r2SCAN+rVV10 run on Ga7Te10 (#155), at 600 K finished: lattice thermal conductivity = 0.62 W m⁻¹ K⁻¹, isotopically pure κ_ph = 0.62 W m⁻¹ K⁻¹, κ_ph with boundary scattering for 100 nm grains = 0.43 W m⁻¹ K⁻¹, lattice heat diffusivity = 0.48 mm²/s, isochoric volumetric heat capacity = 1.30 MJ/(m³ K), heat-capacity-weighted phonon–phonon linewidth in per cent of frequency = 2.8
r2SCAN+U run on BiNi2FeO6 (#146), at 300 K finished: lattice thermal conductivity = 9.9 W m⁻¹ K⁻¹, isotopically pure κ_ph = 10 W m⁻¹ K⁻¹, κ_ph with boundary scattering for 100 nm grains = 4.9 W m⁻¹ K⁻¹, lattice heat diffusivity = 3.3 mm²/s, isochoric volumetric heat capacity = 2.98 MJ/(m³ K), heat-capacity-weighted phonon–phonon linewidth in per cent of frequency = 1.5
DFT (r2SCAN) run on SrLaGa3O7 (Cmm2), at 300 K finished: phonon thermal conductivity along the a axis = 1.6 W m⁻¹ K⁻¹, κ_L,b = 1.5 W m⁻¹ K⁻¹, κ_L along c = 1.4 W m⁻¹ K⁻¹
r2SCAN+rVV10 run on Ba2Mg2As2O (#194), at 300 K finished: phonon thermal conductivity along the a axis = 4.3 W m⁻¹ K⁻¹, κ_L,b = 4.3 W m⁻¹ K⁻¹, κ_L along c = 3.2 W m⁻¹ K⁻¹
DFT (r2SCAN) run on Ca6Sn2Ge (P-62m), at 300 K finished: phonon thermal conductivity along the a axis = 1.3 W m⁻¹ K⁻¹, κ_L,b = 1.3 W m⁻¹ K⁻¹, κ_L along c = 1.5 W m⁻¹ K⁻¹
DFT (r2SCAN) run on Sr5(PO4)3Cl (P63/m), at 300 K finished: lattice thermal conductivity = 1.2 W m⁻¹ K⁻¹, isotopically pure κ_ph = 1.2 W m⁻¹ K⁻¹, κ_ph with boundary scattering for 100 nm grains = 1.1 W m⁻¹ K⁻¹, lattice heat diffusivity = 0.59 mm²/s, isochoric volumetric heat capacity = 2.06 MJ/(m³ K)
r2SCAN+rVV10 run on molybdenum sulfide selenide (#187), at 300 K finished: phonon thermal conductivity along the a axis = 70 W m⁻¹ K⁻¹, κ_L,b = 70 W m⁻¹ K⁻¹, κ_L along c = 1.6 W m⁻¹ K⁻¹
DFT (r2SCAN) run on Zn3BeSe4 (#215), at 600 K finished: lattice thermal conductivity = 7.0 W m⁻¹ K⁻¹, isotopically pure κ_ph = 7.2 W m⁻¹ K⁻¹, κ_ph with boundary scattering for 100 nm grains = 4.3 W m⁻¹ K⁻¹, lattice heat diffusivity = 3.7 mm²/s, isochoric volumetric heat capacity = 1.90 MJ/(m³ K), heat-capacity-weighted phonon–phonon linewidth in per cent of frequency = 1.9
DFT (r2SCAN) run on BaMo2O4(PO4)2 (#14), at 600 K finished: phonon thermal conductivity along the a axis = 1.9 W m⁻¹ K⁻¹, κ_L,b = 1.1 W m⁻¹ K⁻¹, κ_L along c = 1.1 W m⁻¹ K⁻¹
DFT (r2SCAN) run on ZrV2Se4 (#8), at 300 K finished: phonon thermal conductivity along the a axis = 4.8 W m⁻¹ K⁻¹, κ_L,b = 6.5 W m⁻¹ K⁻¹, κ_L along c = 4.4 W m⁻¹ K⁻¹
DFT (r2SCAN) run on PdZrF6 (#148), at 300 K finished: phonon thermal conductivity along the a axis = 2.8 W m⁻¹ K⁻¹, κ_L,b = 2.8 W m⁻¹ K⁻¹, κ_L along c = 4.1 W m⁻¹ K⁻¹
DFT (r2SCAN) run on CaTiN2 (Pmmn), at 600 K finished: lattice thermal conductivity = 4.2 W m⁻¹ K⁻¹, isotopically pure κ_ph = 4.2 W m⁻¹ K⁻¹, κ_ph with boundary scattering for 100 nm grains = 3.7 W m⁻¹ K⁻¹, lattice heat diffusivity = 1.5 mm²/s, isochoric volumetric heat capacity = 2.86 MJ/(m³ K), heat-capacity-weighted phonon–phonon linewidth in per cent of frequency = 6.2
r2SCAN+rVV10 run on Ba2TmInSe5 (Cmc21), at 300 K finished: phonon thermal conductivity along the a axis = 3.0 W m⁻¹ K⁻¹, κ_L,b = 0.94 W m⁻¹ K⁻¹, κ_L along c = 1.3 W m⁻¹ K⁻¹
r2SCAN+U run on Cu2GaCrO4 (#164), at 600 K finished: phonon thermal conductivity along the a axis = 14 W m⁻¹ K⁻¹, κ_L,b = 14 W m⁻¹ K⁻¹, κ_L along c = 21 W m⁻¹ K⁻¹
DFT (r2SCAN) run on KCdZn2(BO3)2F (#163), at 300 K finished: lattice thermal conductivity = 1.7 W m⁻¹ K⁻¹, κ_ph with boundary scattering for 100 nm grains = 1.5 W m⁻¹ K⁻¹, lattice heat diffusivity = 0.73 mm²/s, isochoric volumetric heat capacity = 2.32 MJ/(m³ K)
DFT (r2SCAN) run on SrBe3O4 (P-62c), at 600 K finished: lattice thermal conductivity = 5.4 W m⁻¹ K⁻¹, isotopically pure κ_ph = 5.4 W m⁻¹ K⁻¹, κ_ph with boundary scattering for 100 nm grains = 5.0 W m⁻¹ K⁻¹, lattice heat diffusivity = 1.5 mm²/s, isochoric volumetric heat capacity = 3.49 MJ/(m³ K), heat-capacity-weighted phonon–phonon linewidth in per cent of frequency = 3.7